Calculated properties

With r2SCAN, we obtain for Fe2RhCo2NiGa2 (P-4m2) a cell volume V (Z = 1) of 97.64 Å³ and a volume per atom of 12.21 Å³.

Calculations on rutile SnO2 with rigid-ion Morse (force field) yield a cell volume V (6 atoms) of 71.80 Å³.

Calculations on TaZrC (P3m1) with LDA yield a cell volume V (3 atoms) of 43.76 Å³.

Calculations on intermetallic Pd5Ag2Cu (I4/mmm) with PBEsol yield a cell volume V (16 atoms) of 234.9 Å³.

With PBE, we obtain for TaC (F-43m) a cell volume V of 112.9 Å³ and a number of formula units Z of 4.

With PBE+D3(BJ), we obtain for B1 AlN a cell volume V (8 atoms) of 65.60 Å³.

With PBEsol, we obtain for intermetallic TaNb2W6Al3 (Immm) a cell volume V (24 atoms) of 379.2 Å³.

With PBE, we obtain for strontium hafnium titanium oxide (Sr2HfTiO6) (Fm-3m) a cell volume V (40 atoms) of 526.7 Å³.

With vdW-DF3-opt2, we obtain for Hf2Br5Cl (Amm2) a cell volume V of 463.1 Å³ and a number of formula units Z of 2.

Calculations on intermetallic KAu4In6 (P-6m2) with LAK yield a cell volume V of 279.3 Å³ and a number of formula units Z of 1.

Calculations on Re3Ge (I4/mmm) with PBEsol yield a cell volume V (Z = 2) of 115.5 Å³.

Calculations on intermetallic Ca2Rh3Bi4 (Fmmm) with r2SCAN yield a cell volume V (36 atoms) of 882.0 Å³.

With r2SCAN, we obtain for praseodymium aluminum carbide (Pr3AlC) (Pm-3m) a cell volume V of 129.7 Å³ and a number of formula units Z of 1.

With r2SCAN, we obtain for yttrium gold fluoride (YAuF6) (R-3) (remark: doubtful: it relaxed to a cell whose proportions differ from the given one's by over 8%) a cell volume V (hexagonal axes, 24 atoms) of 381.3 Å³.

Calculations on GaB3Sb2P2 (Cmm2) with PBEsol yield a cell volume V of 265.8 Å³ and a number of formula units Z of 2.

Calculations on SrCaScAgTe4 (P2/m) with HSE06 yield a cell volume V of 245.1 Å³, a number of formula units Z of 1 and a volume per atom of 30.63 Å³.

With r2SCAN, we obtain for Y6P2SbAs3 (Cm) a cell volume V of 597.7 Å³ and a number of atoms in the cell of 24.

Calculations on Hg2TeSe (P-4m2) with r²SCAN+rVV10 yield a cell volume V (4 atoms) of 127.3 Å³.

With SevenNet-l3i5 (machine-learned potential), we obtain for ordered Ta0.5Nb0.5C (C2/m) a cell volume V (16 atoms) of 181.5 Å³.

With PBEsol, we obtain for Sc2GaS (P63/mmc) a cell volume V (8 atoms) of 150.1 Å³.

With rSCAN, we obtain for intermetallic RhAg (P-3m1) a cell volume V of 62.11 Å³ and a number of atoms in the cell of 4.

With PET-OMAD-S (machine-learned potential), we obtain for platinum selenide (PtSe2) (Fd-3m) a cell volume V of 1112 Å³ and a number of formula units Z of 16.

With r2SCAN, we obtain for gadolinium gold germanide (GdAuGe) (P-6m2) a cell volume V (Z = 2) of 128.2 Å³.

With BLYP, we obtain for iron oxide (FeO) (Fm-3m) a cell volume V of 82.16 Å³ and a number of formula units Z of 4.

Calculations on In2PSb (R3m) with r2SCAN yield a cell volume V (hexagonal axes) of 727.6 Å³, a number of formula units Z of 6 and a volume per atom of 30.32 Å³.

Calculations on scandium cobalt germanide (Sc4CoGe8) (Pmm2) with r2SCAN yield a cell volume V of 230.6 Å³, a number of atoms in the cell of 13 and a volume per atom of 17.74 Å³.

With r²SCAN+rVV10, we obtain for copper tungsten telluride (Cu2WTe4) (P-42m) a cell volume V (Z = 1) of 198.2 Å³ and a volume per atom of 28.32 Å³.

Calculations on ordered Zr0.5Ti2.5N4 (Cmmm) with GFN1-xTB (tight binding) yield a cell volume V of 269.7 Å³ and a number of atoms in the cell of 28.

With r²SCAN+rVV10, we obtain for LiTi3Se6 (P-3m1) a cell volume V of 205.6 Å³ and a number of formula units Z of 1.

With revPBE, we obtain for yttrium aluminum germanide (YAl2Ge2) (P-3m1) a cell volume V (5 atoms) of 107.4 Å³ and a volume per atom of 21.48 Å³.

With WC, we obtain for Pt a cell volume V of 60.55 Å³ and a number of atoms in the cell of 4.

With r2SCAN, we obtain for alpha-GaO(OH) (Pnma) a cell volume V (16 atoms) of 141.6 Å³.